DFT results

Compound  Symmetry  System  Theory  Result
yttrium molybdate  Pba2  native oxygen interstitial (O_i), in the growth limit that most favours this defect  r2SCAN with HSE06 band edges  defect formation energy with EF halfway between the VBM and CBM 2.48 eV
La2Ir2Ga  Immm  -  r2SCAN  DOS at the Fermi level (SOC included) 0.69 per eV per atom